When the potassium gold fluoride KAuF$_{6}$ in R$\bar{3}$m is calculated with hybrid DFT (HSE06), the unit cell volume (hexagonal axes, Z = 3) is 390.3 Å³ and the volume per atom is 16.26 Å³.
We ran r2SCAN+rVV10 on MgPd3P in P21/m and found that its unit cell volume (Z = 2) is 154.5 Å³ and its volume per atom is 15.45 Å³.